Calculated properties

SevenNet-0 (machine-learned potential) predicts that Al2C4Hf3Nb3 in P3m1 has a unit cell volume (Z = 1) of 175.4 Å³ and a volume per atom of 14.61 Å³.
PET-OMat-S (machine-learned potential) predicts that MnTa4 in P-1 has a unit cell volume of 84.07 Å³, a number of atoms in the cell of 5 and a volume per atom of 16.81 Å³.
DFT-PBEsol gives AsGaInP in Pmm2 a unit cell volume (4 atoms) of 95.76 Å³.
GFN1-xTB (tight binding) predicts that Sn7Si in P3m1 has a unit cell volume (8 atoms) of 260.7 Å³.
DFT-r2SCAN gives BiS3Sc4 in Pmmm a unit cell volume (8 atoms) of 161.6 Å³.
DFT-r2SCAN predicts that Au2Cu3Ga in Cmmm has a unit cell volume (24 atoms) of 338.2 Å³.
DFT-PBEsol gives In3GaAl2P6 in C222 a unit cell volume of 545.1 Å³ and a number of atoms in the cell of 24.
DFT-r2SCAN predicts that GeRu in Pm-3m has a unit cell volume of 27.26 Å³ and a number of formula units Z of 1.
DFT-r2SCAN gives PbS6SnSr4 in C2 a unit cell volume of 650.5 Å³, a number of atoms in the cell of 24 and a volume per atom of 27.11 Å³.
BLYP+D3 predicts that Lu2Si2S7 in C2/m has a unit cell volume of 531.8 Å³, a number of atoms in the cell of 22 and a volume per atom of 24.17 Å³.
DFT-r2SCAN gives LuInGa in P-6m2 a unit cell volume (3 atoms) of 64.14 Å³.
DFT-PBEsol gives ZrP2 in Pnma a unit cell volume (Z = 4) of 195.0 Å³.
DFT-r2SCAN gives BiMgPb2Sb in Cmc21 a unit cell volume (Z = 4) of 645.9 Å³.
DFT-HSE06 predicts that CuPtTa in P-6m2 has a unit cell volume of 44.42 Å³ and a number of formula units Z of 1.
DFT-PBEsol predicts that Co4Fe2Pd in R3m has a unit cell volume (hexagonal axes, Z = 3) of 239.1 Å³ and a volume per atom of 11.38 Å³.
DFT-r2SCAN predicts that AuRh3 in P-6m2 has a unit cell volume of 59.01 Å³ and a number of atoms in the cell of 4.
PET-OMAD-S (machine-learned potential) gives SSe3Sr6Te2 in C2/m a unit cell volume (24 atoms) of 750.5 Å³.
PET-OMAD-S (machine-learned potential) predicts that Pb3Sn3S2Se4 in P-3m1 has a unit cell volume of 317.3 Å³, a number of atoms in the cell of 12 and a volume per atom of 26.44 Å³.
DFT-r2SCAN gives Ga4InP5 in I-4m2 a unit cell volume (20 atoms) of 425.7 Å³.
DFT-r2SCAN gives CoCuMg2Zn2 in C2/m a unit cell volume (12 atoms) of 172.7 Å³.
PET-MAD-S 1.6+D3(BJ) (machine-learned potential) predicts that Ga3Al2SbN3As3 in P31m has a unit cell volume (12 atoms) of 203.2 Å³.
r2SCAN+U predicts that CoCs3F6 in C2/m has a unit cell volume of 415.6 Å³ and a number of formula units Z of 2.
HSE12s predicts that CuHgLiS4Si in I-4 has a unit cell volume of 319.6 Å³ and a number of formula units Z of 2.
DFT-r2SCAN predicts that CaNb4O6 in P4/mmm has a unit cell volume (11 atoms) of 138.8 Å³ and a volume per atom of 12.62 Å³.
HSE06+D3(BJ) predicts that In2Ga2STe3 in P3m1 has a unit cell volume of 232.1 Å³ and a number of formula units Z of 1.
DFT (LDA) gives tetragonal F6KRb2Sc a unit cell volume (20 atoms) of 333.3 Å³ and a volume per atom of 16.66 Å³.
rev-vdW-DF2 predicts that trigonal Bi2Ge2Te5 has a unit cell volume (9 atoms) of 281.8 Å³.
DFT-r2SCAN predicts that YSnRuO6 in P-31c has a unit cell volume (Z = 2) of 230.2 Å³.
r2SCAN+D3(BJ) predicts that Ca3InO in Pm-3m has a unit cell volume of 113.5 Å³, a number of atoms in the cell of 5 and a volume per atom of 22.69 Å³.
r2SCAN+U gives Ba4CrSn3O12 in Im-3m a unit cell volume of 543.6 Å³ and a number of atoms in the cell of 40.
DFT-r2SCAN predicts that BaZn2Ge2 in Fmmm has a unit cell volume (Z = 4) of 432.1 Å³.
DFT-PBEsol predicts that Al2O6ScY in P-3m1 has a unit cell volume (10 atoms) of 110.0 Å³.